Task: estimate the r2SCAN result for Cs₃Sr₂CeO₆ (cesium strontium cerium oxide) in C2/m, monoclinic.
Answer: conventional cell volume (Z = 2) 492.2 Å³

Q: What does AM05 give for Au4ZnCd3 in R-3m?
A: The conventional cell volume (hexagonal axes) is 417.1 Å³ and the number of formula units Z is 3.

Q: What does LDA give for Sn5S2Se2Te in R3m?
A: The conventional cell volume (hexagonal axes, 30 atoms) is 765.6 Å³.

Q: What does r2SCAN give for Mg₄Al intermetallic in Immm, orthorhombic?
A: The conventional cell volume (10 atoms) is 210.0 Å³.

Q: What does BLYP give for Cs₂AgRhF₆ (cesium silver rhodium fluoride) in Fm3̄m, cubic?
A: The conventional cell volume is 758.0 Å³ and the number of atoms in the cell is 40.

Task: estimate the r2SCAN+D3(BJ) result for Li3Sb in Fm-3m.
Answer: conventional cell volume (16 atoms) 270.9 Å³ and volume per atom 16.93 Å³

Q: What does r2SCAN give for ScInO₃ (scandium indium oxide) in R3c, rhombohedral?
A: The conventional cell volume (hexagonal axes, 30 atoms) is 369.6 Å³.

Task: estimate the PET-MAD-S 1.6 (machine-learned potential) result for CHf₂N₂Ta in Pm, monoclinic.
Answer: conventional cell volume 138.6 Å³ and number of formula units Z 2

Task: estimate the r2SCAN result for NiPd6Sb in Fm-3m.
Answer: conventional cell volume (32 atoms) 486.7 Å³

Task: estimate the r2SCAN result for TiTaNb intermetallic in P3m1, trigonal.
Answer: conventional cell volume 53.21 Å³ and number of formula units Z 1

Q: What does HSE06 give for CdSc₃N (cadmium scandium nitride) in Pm3̄m, cubic?
A: The conventional cell volume (5 atoms) is 88.35 Å³.

Q: What does r2SCAN50 give for Br₃ClCsH₂Rb in C2, monoclinic?
A: The conventional cell volume (Z = 2) is 506.0 Å³.

Q: What does r2SCAN+rVV10 give for L12 Pd₃V?
A: The conventional cell volume is 57.53 Å³ and the number of formula units Z is 1.

Task: estimate the LDA result for AsClTi in P3m1, trigonal.
Answer: conventional cell volume 58.51 Å³, number of formula units Z 1 and volume per atom 19.50 Å³

Q: What does PBEsol give for HLi₃Se in Pm3̄m, cubic?
A: The conventional cell volume is 60.38 Å³ and the number of atoms in the cell is 5.

Q: What does LDA give for Sr2ZrTiO6 in P4/mmm?
A: The conventional cell volume (10 atoms) is 126.4 Å³.